Simulation summary

Calculations on orthorhombic CaYPdPt in Amm2 with r2SCAN yield a shear modulus of 30.1 GPa, an elastic modulus (E) of 80.1 GPa, a Poisson ratio (ν) of 0.33, a ρ of 7.94 g cm⁻³, a bulk modulus −V(∂P/∂V) of 77.9 GPa and an A$_{U}$ of 0.62.

With r2SCAN+rVV10, we obtain for Ba4CaTe5 in R-3m a shear modulus of 19.5 GPa, an elastic modulus (E) of 49.0 GPa, a Poisson ratio (ν) of 0.26, a ρ of 5.00 g cm⁻³, a bulk modulus −V(∂P/∂V) of 33.9 GPa and an A$_{U}$ of 1.3.

With r2SCAN, we obtain for rhombohedral GaGeCN in R3m a shear modulus of 137 GPa and an elastic modulus (E) of 332 GPa.

With r2SCAN+U, we obtain for monoclinic CaMn$_{3}$V$_{4}$O$_{12}$ in C2/m a shear modulus of 102 GPa, an elastic modulus (E) of 264 GPa, a Poisson ratio (ν) of 0.29, a ρ of 4.91 g cm⁻³, a bulk modulus −V(∂P/∂V) of 210 GPa and an A$_{U}$ of 0.06.

With r2SCAN, we obtain for PdPtZn in Cmmm a shear modulus of 56.6 GPa, an elastic modulus (E) of 155 GPa, a Poisson ratio (ν) of 0.37, a ρ of 14.1 g cm⁻³, a bulk modulus −V(∂P/∂V) of 194 GPa and an A$_{U}$ of 2.4.

Calculations on tetragonal FePd$_{2}$Ag in P4/mmm with r2SCAN yield a shear modulus of 50.7 GPa, an elastic modulus (E) of 137 GPa, a Poisson ratio (ν) of 0.35, a ρ of 10.4 g cm⁻³, a bulk modulus −V(∂P/∂V) of 150 GPa and an A$_{U}$ of 1.2.

Calculations on monoclinic NaGeSbO$_{5}$ in C2/c with r2SCAN yield a shear modulus of 53.1 GPa, an elastic modulus (E) of 136 GPa, a Poisson ratio (ν) of 0.28, a ρ of 5.00 g cm⁻³, a bulk modulus −V(∂P/∂V) of 98.2 GPa and an A$_{U}$ of 2.1.

With r2SCAN, we obtain for tetragonal MnPd$_{4}$Al$_{5}$ in P4/mmm a shear modulus of 54.8 GPa, an elastic modulus (E) of 146 GPa, a Poisson ratio (ν) of 0.34, a ρ of 7.20 g cm⁻³, a bulk modulus −V(∂P/∂V) of 148 GPa and an A$_{U}$ of 3.0.

With r2SCAN, we obtain for rhombohedral Y$_{3}$ZrS$_{6}$ in R-3 a shear modulus of 23.9 GPa, an elastic modulus (E) of 64.4 GPa, a Poisson ratio (ν) of 0.35, a ρ of 3.69 g cm⁻³, a bulk modulus −V(∂P/∂V) of 70.6 GPa and an A$_{U}$ of 0.27.

Calculations on monoclinic ordered ZnGa$_{0.75}$Al$_{0.25}$ in C2/m with r2SCAN yield a shear modulus of 27.3 GPa, an elastic modulus (E) of 72.3 GPa, a Poisson ratio (ν) of 0.32, a ρ of 6.07 g cm⁻³, a bulk modulus −V(∂P/∂V) of 64.8 GPa and an A$_{U}$ of 1.0.

Calculations on rhombohedral Zr$_{2}$Co$_{17}$ in R-3m with r2SCAN yield a shear modulus of 81 GPa and an elastic modulus (E) of 212 GPa.

With r2SCAN, we obtain for tetragonal Nb$_{4}$Ir$_{5}$Al in P4/mmm a shear modulus of 121 GPa, an elastic modulus (E) of 317 GPa, a Poisson ratio (ν) of 0.31, a ρ of 14.7 g cm⁻³, a bulk modulus −V(∂P/∂V) of 272 GPa and an A$_{U}$ of 0.33.

With r2SCAN, we obtain for tetragonal SrAgZnGe$_{2}$ in I-4m2 a shear modulus of 38.6 GPa, an elastic modulus (E) of 97.0 GPa, a Poisson ratio (ν) of 0.26, a ρ of 6.47 g cm⁻³, a bulk modulus −V(∂P/∂V) of 66.1 GPa and an A$_{U}$ of 0.14.

With r2SCAN, we obtain for tetragonal Ta$_{4}$Nb$_{3}$W in P4/mmm a shear modulus of 52.5 GPa, an elastic modulus (E) of 145 GPa, a Poisson ratio (ν) of 0.38, a ρ of 13.9 g cm⁻³, a bulk modulus −V(∂P/∂V) of 202 GPa and an A$_{U}$ of 0.14.

With r2SCAN, we obtain for monoclinic Y$_{6}$GeAs$_{2}$S$_{3}$ in C2/m a shear modulus of 57.4 GPa, an elastic modulus (E) of 140 GPa, a Poisson ratio (ν) of 0.22, a ρ of 5.09 g cm⁻³, a bulk modulus −V(∂P/∂V) of 84.3 GPa and an A$_{U}$ of 0.51.

With r2SCAN, we obtain for Zr2CoNi in Amm2 a shear modulus of 31.1 GPa, an elastic modulus (E) of 86.8 GPa, a Poisson ratio (ν) of 0.40, a ρ of 7.60 g cm⁻³, a bulk modulus −V(∂P/∂V) of 137 GPa and an A$_{U}$ of 5.4.

With r2SCAN+rVV10, we obtain for hexagonal Ba$_{6}$CoSc$_{2}$Ta$_{3}$O$_{18}$ in P-6m2 a shear modulus of 86 GPa and an elastic modulus (E) of 216 GPa.

With r2SCAN, we obtain for GdMnO3 in Pnma a shear modulus of 73 GPa and an elastic modulus (E) of 191 GPa.

With r2SCAN, we obtain for orthorhombic Ti$_{5}$V in Amm2 a shear modulus of 37.7 GPa, an elastic modulus (E) of 101 GPa, a Poisson ratio (ν) of 0.34, a ρ of 4.72 g cm⁻³, a bulk modulus −V(∂P/∂V) of 106 GPa and an A$_{U}$ of 0.54.

Calculations on cubic Mn$_{4}$C in Pm-3m with r2SCAN yield a shear modulus of 93.7 GPa, an elastic modulus (E) of 216 GPa, a Poisson ratio (ν) of 0.15, a ρ of 6.02 g cm⁻³, a bulk modulus −V(∂P/∂V) of 103 GPa and an A$_{U}$ of 0.12.

Calculations on SnPO4 in P21/c with r2SCAN yield a shear modulus of 42.2 GPa, an elastic modulus (E) of 100 GPa, a Poisson ratio (ν) of 0.19, a ρ of 4.40 g cm⁻³, a bulk modulus −V(∂P/∂V) of 45.9 GPa and an A$_{U}$ of 0.93.

With r2SCAN+rVV10, we obtain for triclinic CuV$_{2}$F$_{12}$ in P-1 a shear modulus of 16.4 GPa, an elastic modulus (E) of 40.6 GPa, a Poisson ratio (ν) of 0.24, a ρ of 3.64 g cm⁻³, a bulk modulus −V(∂P/∂V) of 24.4 GPa and an A$_{U}$ of 0.92.

With r2SCAN, we obtain for hexagonal terbium ruthenium boride TbRu3B2 in P6/mmm a shear modulus of 112 GPa, an elastic modulus (E) of 289 GPa, a Poisson ratio (ν) of 0.30, a ρ of 10.2 g cm⁻³, a bulk modulus −V(∂P/∂V) of 237 GPa and an A$_{U}$ of 0.10.

Calculations on Ruddlesden–Popper Sr$_{3}$V$_{2}$O$_{7}$ with r2SCAN+U yield a shear modulus of 77 GPa and an elastic modulus (E) of 197 GPa.

With r2SCAN, we obtain for cubic MnCr$_{2}$O$_{4}$ in Fd-3m a shear modulus of 65 GPa and an elastic modulus (E) of 176 GPa.

With r2SCAN, we obtain for SmMn4Al8 in I4/mmm a shear modulus of 80 GPa and an elastic modulus (E) of 188 GPa.

With r2SCAN, we obtain for tetragonal ZrCo$_{2}$SiB in I4mm a shear modulus of 142 GPa, an elastic modulus (E) of 351 GPa, a Poisson ratio (ν) of 0.24, a ρ of 7.04 g cm⁻³, a bulk modulus −V(∂P/∂V) of 220 GPa and an A$_{U}$ of 0.26.

With r2SCAN+rVV10, we obtain for monoclinic SbAs$_{3}$Se$_{6}$ in P2$_{1}$/m a shear modulus of 11.2 GPa, an elastic modulus (E) of 29.6 GPa, a Poisson ratio (ν) of 0.32, a ρ of 5.31 g cm⁻³, a bulk modulus −V(∂P/∂V) of 24.0 GPa and an A$_{U}$ of 9.7.

Calculations on YbHg2 in P6/mmm with PBEsol yield a shear modulus of 25 GPa and an elastic modulus (E) of 66 GPa.

Calculations on monoclinic TiTa$_{6}$C$_{3}$S$_{6}$ in C2/m with r2SCAN yield a shear modulus of 89.1 GPa, an elastic modulus (E) of 215 GPa, a Poisson ratio (ν) of 0.21, a ρ of 9.10 g cm⁻³, a bulk modulus −V(∂P/∂V) of 119 GPa and an A$_{U}$ of 0.26.

Calculations on monoclinic Y$_{3}$U$_{2}$O$_{10}$ in C2/m with r2SCAN+U yield a shear modulus of 77 GPa and an elastic modulus (E) of 205 GPa.

With r2SCAN+rVV10, we obtain for triclinic C$_{20}$H$_{16}$Cu$_{2}$N$_{4}$O$_{21}$V$_{8}$ in P-1 a shear modulus of 14.0 GPa, an elastic modulus (E) of 34.8 GPa, a Poisson ratio (ν) of 0.24, a ρ of 2.46 g cm⁻³, a bulk modulus −V(∂P/∂V) of 18.8 GPa and an A$_{U}$ of 2.6.